* Be$_3$SiP$_2$S$_2$ in P$\bar{4}$m2, carriers: holes, per-atom: 0.1: r²SCAN r2SCAN-calculated critical temperature for superconductivity at a hole doping level of 0.1 per atom 1.6 K, superconducting T$_c$ from an anisotropic r2SCAN calculation at a hole concentration of 0.1 per atom 1.6 K, EPC constant λ at a p-type doping level of 0.1 holes/atom (r2SCAN) 0.44, ω$_{log}$ (r2SCAN, 0.1 holes/atom) 25.3 meV